DFT results

r2SCAN meta-GGA gives cubic Gd₃YO₆ (space group Ia-3, #206) a conventional cell volume (80 atoms) of 1243 Å³ and a volume per atom of 15.54 Å³.
rVV10 predicts that orthorhombic ZrSO (space group Pnma, #62) has a unit-cell volume (12 atoms) of 202.7 Å³.
r2SCAN+rVV10 gives tetragonal NaCuTe (space group P4/nmm, #129) a unit-cell volume (6 atoms) of 132.7 Å³.
DFT (PBEsol) predicts that RbBa2TaO5 (space group Immm) has a unit cell volume (18 atoms) of 314.0 Å³.
HSE06 hybrid DFT predicts that triclinic Be₃H₄Cl₂ (space group P1, #1) has a unit cell volume of 126.4 Å³ and a number of atoms in the cell of 9.
MACE-MPA-0 (machine-learned potential) gives trigonal Ca₂TeF₂ (space group P-3m1, #164) a unit-cell volume (Z = 1) of 106.3 Å³.
r2SCAN meta-GGA gives orthorhombic Ni₃Cu₁₃ (space group Amm2, #38) a volume of the unit cell (32 atoms) of 359.0 Å³.
r2SCAN+rVV10 gives triclinic PdIn₂SiSe₆ (space group P-1, #2) a unit cell volume (Z = 8) of 2079 Å³.
MACE-MPA-0 (machine-learned potential) gives rhombohedral ZnPtO₃ (space group R3c, #161) a cell volume V (hexagonal axes, Z = 6) of 330.3 Å³ and a volume per atom of 11.01 Å³.
r2SCAN+D4 predicts that orthorhombic SbBr₂F (space group Pnma, #62) has a unit cell volume of 464.3 Å³, a number of formula units Z of 4 and a volume per atom of 29.02 Å³.
rSCAN predicts that rhombohedral La₂CoNiSe₆ (space group R-3, #148) has a volume of the unit cell (hexagonal axes, 30 atoms) of 644.0 Å³.
r2SCAN meta-GGA predicts that tetragonal Mn₄Fe₅ (space group P4/nmm, #129) has a volume of the unit cell of 468.4 Å³ and a number of formula units Z of 4.
HSE06 hybrid DFT gives monoclinic Pb₃ZnSeTe₃ (space group Pm, #6) a unit cell volume (Z = 1) of 284.0 Å³ and a volume per atom of 35.51 Å³.
SCAN+rVV10 gives hcp Au (space group P63/mmc) a cell volume V (2 atoms) of 33.99 Å³.
DFT (PBEsol) gives rock-salt GdBi a unit cell volume (8 atoms) of 249.3 Å³.
r2SCAN meta-GGA gives orthorhombic Sr₅As₂S₂ (space group Cmcm, #63) a unit-cell volume (36 atoms) of 1058 Å³ and a volume per atom of 29.39 Å³.
DFT (PBEsol) predicts that trigonal NbSi₃C₄ (space group P3m1, #156) has a conventional cell volume of 90.18 Å³ and a number of formula units Z of 1.
PET-OMAD-S (machine-learned potential) predicts that δ-TiH2 (space group Fm-3m) has a cell volume (Z = 4) of 83.71 Å³.
HSE06 hybrid DFT gives trigonal KPtO₆I (space group P312, #149) a unit-cell volume of 140.0 Å³, a number of formula units Z of 1 and a volume per atom of 15.56 Å³.
r2SCAN meta-GGA gives rhombohedral Nd₂MgSiO₆ (space group R-3, #148) a unit-cell volume (hexagonal axes, 30 atoms) of 322.5 Å³ and a volume per atom of 10.75 Å³.
r2SCAN meta-GGA predicts that K3Mo2NF6 (space group I4/mmm) has a cell volume of 378.2 Å³ and a number of formula units Z of 2.
HSE06 hybrid DFT predicts that tetragonal La₂SnTe (space group I4₁/amd, #141) has a unit cell volume (16 atoms) of 557.3 Å³.
HSEsol predicts that hexagonal Ti₄Cu₃ (space group P6/mmm, #191) has a volume of the conventional unit cell (7 atoms) of 99.23 Å³ and a volume per atom of 14.18 Å³.
r2SCAN meta-GGA predicts that trigonal Ag₄V₂O₇ (space group P-3m1, #164) has a volume of the unit cell of 202.2 Å³ and a number of atoms in the cell of 13.